{"formula": "CoFe₂Mn₂Ni₃", "sg": "P4mm", "xc": "PET-OMat-S (machine-learned potential)", "unit cell volume (8 atoms) [Å³]": 88.93, "volume per atom [Å³]": 11.12}
{"formula": "Li₂O₃Si", "sg": "Cmc2₁", "xc": "PET-OMat-S (machine-learned potential)", "cell volume [Å³]": 242.3, "number of formula units Z": 4}
{"formula": "VMoGe4", "sg": "P21/m", "xc": "PET-OMat-S (machine-learned potential)", "conventional cell volume (Z = 2) [Å³]": 189.6, "volume per atom [Å³]": 15.80}
{"formula": "GaIn₅N₃Sb₃", "sg": "Pmm2", "xc": "SevenNet-l3i5 (machine-learned potential)", "remark": "doubtful: it relaxed to a cell whose proportions differ from the given one's by over 8%", "unit-cell volume (Z = 1) [Å³]": 270.1}
{"formula": "C₂SiTi", "sg": "P3m1", "xc": "PET-OMat-S (machine-learned potential)", "conventional cell volume (Z = 3) [Å³]": 142.3}
{"formula": "GeSnS2Se2", "sg": "Pm", "xc": "r2SCAN+rVV10", "cell volume V [Å³]": 138.3, "number of formula units Z": 1, "volume per atom [Å³]": 23.05}
{"formula": "AgRbSTe₂Zr", "sg": "P2₁/m", "xc": "DFT-r2SCAN", "unit-cell volume (12 atoms) [Å³]": 356.6}
{"formula": "Pt", "sg": "Cmcm", "xc": "PET-OMAD-S (machine-learned potential)", "unit-cell volume [Å³]": 60.42, "number of atoms in the cell": 4}
{"formula": "PtSi", "sg": "P213", "xc": "AM05", "volume of the unit cell [Å³]": 116.4, "number of formula units Z": 4, "volume per atom [Å³]": 14.55}
{"formula": "ordered Ba₀.₅Sr₀.₅SnSe₃", "sg": "Imm2", "xc": "AM05", "volume of the conventional unit cell (20 atoms) [Å³]": 588.6}
{"formula": "SnGeSi2O8", "sg": "P1", "xc": "DFT-PBEsol", "unit cell volume [Å³]": 183.0, "number of formula units Z": 1}
{"formula": "ordered NaTa₀.₅Nb₀.₅SeS", "sg": "P6̄m2", "xc": "DFT-HSE06", "cell volume V [Å³]": 150.4, "number of atoms in the cell": 8}
{"formula": "C₄Ge₂Si₅Ta", "sg": "P3m1", "xc": "SevenNet-0 (machine-learned potential)", "unit cell volume (12 atoms) [Å³]": 166.6}
{"formula": "As2Se3", "sg": "P-3m1", "xc": "PBEsol+D3", "unit cell volume (5 atoms) [Å³]": 115.4, "volume per atom [Å³]": 23.08}
{"formula": "MnPdS₂", "sg": "Pmm2", "xc": "DFT-PBEsol", "remark": "not the ground state", "unit cell volume [Å³]": 145.8, "number of formula units Z": 2}
{"formula": "Th₂Tl", "sg": "I4/mcm", "xc": "DFT-r2SCAN", "unit cell volume (Z = 4) [Å³]": 374.9}
{"formula": "Al₂GaInN₃P", "sg": "Pm", "xc": "PET-MAD-S 1.6 (machine-learned potential)", "volume of the conventional unit cell [Å³]": 110.1, "number of atoms in the cell": 8, "volume per atom [Å³]": 13.76}
{"formula": "InGaO3", "sg": "Cmc21", "xc": "MACE-MPA-0+D3(BJ) (machine-learned potential)", "unit-cell volume [Å³]": 255.5, "number of atoms in the cell": 20}
{"formula": "Zr2AuAl2", "sg": "P4/mbm", "xc": "EAM (force field)", "unit cell volume (10 atoms) [Å³]": 202.9}
{"formula": "CHf₂Sn MAX phase", "xc": "rVV10", "unit cell volume [Å³]": 142.6, "number of atoms in the cell": 8}
{"formula": "AlAs₅Ge₂Zn₂", "sg": "C2", "xc": "DFT-r2SCAN", "volume of the unit cell [Å³]": 452.6, "number of formula units Z": 2}
{"formula": "epsilon-Bi2O3", "sg": "Pccn", "xc": "DFT-HSE06", "unit-cell volume (20 atoms) [Å³]": 383.0, "volume per atom [Å³]": 19.15}
{"formula": "ThCuAl", "sg": "P-62m", "xc": "DFT-r2SCAN", "unit cell volume [Å³]": 185.1, "number of atoms in the cell": 9}
{"formula": "B₂IrRh", "sg": "P6̄m2", "xc": "DFT-r2SCAN", "conventional cell volume [Å³]": 41.16, "number of atoms in the cell": 4}